Computed values

## Hf3La4O12 in R-3, temperature: 300
HSE06 hybrid DFT results
lattice thermal conductivity along c at 300 K by the Boltzmann equation in HSE06: 2.09 W/(m K)